First-principles data

Formula & Space group & Method & Result \\
\hline
Li$_{2}$ZnCl$_{4}$ & Pmn2$_{1}$ & r²SCAN+rVV10 & unit cell volume (Z = 2) 312.1 Å³; volume per atom 22.29 Å³ \\
BaIr & P4/mmm & r2SCAN & unit cell volume 53.10 Å³; number of atoms in the cell 2; volume per atom 26.55 Å³ \\
ZrTa$_{2}$Si$_{2}$ & P4/mbm & BEEF-vdW & unit cell volume 166.6 Å³; number of formula units Z 2 \\
KSePS & Cc & r2SCAN & unit cell volume 466.6 Å³; number of formula units Z 4 \\
Ag3Mg6ZnAl2Te12 & I-42m & r2SCAN & unit cell volume (Z = 2) 1544 Å³ \\
NaCl-type KI & - & PBEsol & unit cell volume (8 atoms) 345.1 Å³ \\
K$_{3}$Ni$_{2}$SbO$_{6}$ & P6$_{3}$22 & r²SCAN+U & unit cell volume (Z = 2) 306.7 Å³; volume per atom 12.78 Å³ \\
SiC & P3m1 & PET-OMAD-S (machine-learned potential) & unit cell volume (6 atoms) 64.27 Å³ \\
In2Al2AsSb3 & P3m1 & PBEsol & unit cell volume 242.1 Å³; number of formula units Z 1; volume per atom 30.27 Å³ \\
Ta3Zn & Pm-3n & HSE06 & unit cell volume (Z = 2) 136.1 Å³ \\
MgSc$_{2}$B$_{6}$ & P6/mmm & r²SCAN+SOC & unit cell volume 89.24 Å³; number of atoms in the cell 9 \\
TaMoW$_{6}$ & Cmmm & PBEsol & unit cell volume 253.2 Å³; number of atoms in the cell 16; volume per atom 15.83 Å³ \\
Tl$_{2}$TeCl$_{4}$Br$_{2}$ & I4/mmm & HSE06 & unit cell volume (18 atoms) 575.8 Å³ \\
Ni2TaIn & Fm-3m & r2SCAN & unit cell volume (Z = 4) 229.8 Å³ \\
Sc$_{2}$NiIn$_{2}$Sn$_{4}$ & Cmmm & r²SCAN+rVV10 & unit cell volume (Z = 2) 393.5 Å³ \\
Sc$_{2}$CoNi & P4/mmm & r2SCAN & unit cell volume (Z = 1) 62.64 Å³ \\
Ga6AlP6As & R3m & SevenNet-0+D3(BJ) (machine-learned potential) & unit cell volume (hexagonal axes) 860.4 Å³; number of formula units Z 3 \\
Cr2GaC & R-3m & SevenNet-0 (machine-learned potential) & unit cell volume (hexagonal axes, Z = 3) 134.4 Å³ \\
RbI$_{5}$ & Cc & r²SCAN+rVV10 & unit cell volume (Z = 4) 1068 Å³ \\
Cu$_{2}$HfP$_{2}$ & P$\bar{3}$m1 & r2SCAN & unit cell volume (Z = 1) 75.78 Å³ \\
BaHg$_{2}$Bi & Fm$\bar{3}$m & r²SCAN+rVV10 & unit cell volume (Z = 4) 486.1 Å³ \\
Au$_{3}$In$_{5}$Sb & Imm2 & PBEsol & unit cell volume (Z = 2) 426.6 Å³ \\
La$_{3}$CuIn$_{3}$Ge$_{2}$ & P$\bar{6}$2m & r2SCAN & unit cell volume 223.6 Å³; number of atoms in the cell 9 \\
TlAg3Al4O12 & Im-3 & r2SCAN & unit cell volume 389.6 Å³; number of atoms in the cell 40 \\
Pd2CuB & Pnma & r2SCAN & unit cell volume 190.9 Å³; number of formula units Z 4; volume per atom 11.93 Å³ \\
In2AlN3 & Pm & SevenNet-0 (machine-learned potential) & unit cell volume 169.5 Å³; number of formula units Z 2; volume per atom 14.12 Å³ \\
Rb$_{4}$PBr & P$\bar{6}$m2 & PBEsol & unit cell volume 218.5 Å³; number of formula units Z 1 \\
Ag$_{7}$Cu & Cmmm & EAM (force field) & unit cell volume 263.3 Å³; number of formula units Z 2 \\
SiC$_{3}$ & P$\bar{4}$m2 & PET-OMAD-S (machine-learned potential) & unit cell volume (4 atoms) 31.69 Å³ \\
TiAgCu$_{4}$ & F$\bar{4}$3m & HSE06 & unit cell volume 323.6 Å³; number of atoms in the cell 24 \\
LiLaNCl & R3m & AM05 & unit cell volume (hexagonal axes) 243.4 Å³; number of atoms in the cell 12; volume per atom 20.28 Å³ \\
Li5Ga4Al11O10N10 & Pmc21 & HSEsol & unit cell volume (80 atoms) 820.0 Å³ \\